Computed values

With r2SCAN+rVV10 shifted to the HSE06 gap, we obtain for Cs2PrSmS4 in P2/m (remark: 4f levels left out) an E_onset (direct absorption, α = 1/μm) of 3.36 eV, a calculated onset energy in excess of the band gap E_g of 0.38 eV, an E_onset (direct absorption, α = 10/μm) of 3.55 eV, an α_dir(589 nm) of 0.00 per μm and a theoretical maximum power conversion efficiency of a 0.5 μm thick solar cell from direct absorption of 1.8 %. With r2SCAN, we obtain for y-O7Si2Y2 a volumetric mass density of 4.06 g/cm3, an E_hull (compound itself excluded from the hull) of 6 meV/atom and a cohesive energy (E_coh) of 6.91 eV atom⁻¹. As measured, O7Si2Y2 (phase not stated) has a density of 4.06 g/cm³. Calculations on Y2ScAlO in P4/mmm with r2SCAN yield a compression modulus of 94 GPa. Calculations on chalcopyrite AgAlSe2 (uniaxial [001] strain of +1%) with WC yield an E_strain of 0.219 meV/atom and a uniaxial stress σ (positive in tension) of 0.300 GPa. With PBEsol, we obtain for Ba5Hf4Te13 in I4/mmm, tetragonal a ΔE_f of -1.1 eV atom⁻¹. Calculations on the (011) surface plane of BrRe3S4 in P21/c, monoclinic (Br-terminated, with S beneath, from the bulk band edges) with r2SCAN yield a surface electron affinity χ of 4.7 eV. Calculations on PbSnTe2 in P4/mmm, tetragonal with r2SCAN+rVV10 yield an EFG tensor eigenvalue V_zz for Pb of -0.32 ×10²¹ V/m², a Pb-site field-gradient asymmetry parameter of 0.00, an EFG tensor eigenvalue V_zz for Sn of 0.146 ×10²¹ V/m² and a Sn-site field-gradient asymmetry parameter of 0.00. Calculations on Ba2LaNbO6 in C2/m, monoclinic (uniaxial [100] strain of +1%) with r2SCAN yield a minimum optical phonon frequency ω_min at the Γ point (imaginary modes negative) of 45.12 1/cm. With HSE06, we obtain for Al4BP5 in R3m, rhombohedral (in the unit cell of Al4BAs5) a calculated energy gap of 1.5 eV. Calculations on Ag5SbS4 in Cmc21 with r2SCAN yield a hole mass along the a-axis of 0.64 m0, a hole effective mass along c of 1.8 m0 and an effective hole mass parallel to b of 8.8 m0. Calculations on the hydrogen interstitial (H_i) in double perovskite La2MgO6Pt (under the most favorable growth conditions for the defect) with r2SCAN with HSE06 band edges yield a defect formation energy with E_F halfway between the VBM and CBM of 1.71 eV. With r2SCAN+U, we obtain for Sr2YMoO6 in P21/c an elastic modulus c11 of 225 GPa, an elastic modulus c12 of 122 GPa, an elastic modulus c13 of 96.6 GPa, an elastic modulus c22 of 218 GPa, an elastic modulus c23 of 86.9 GPa and an elastic modulus c33 of 246 GPa. Calculations on Nb2O6Sr in P4/mmm, tetragonal with r2SCAN yield a volumetric mass density of 4.97 g/cm3 and a cohesive energy (E_coh) of 6.61 eV atom⁻¹. Experiment gives Nb2O6Sr (P21/c) a density of 5.174 g/cm³ (from XRD lattice parameters). Calculations on AgMg8Cd7Te16 in P1 with r2SCAN yield a ΔE_f of -0.8 eV atom⁻¹. Calculations on Ca2Co2GaC in Immm with r2SCAN yield a magnetic moment per atom of 0.0 μB/atom. Calculations on the (10-10) surface of Y3MnAl3Si2 in P-62m (17.7 Å film) with PBEsol (remark: not the ground state) yield a magnetic moment per atom of 0.3 μB/atom.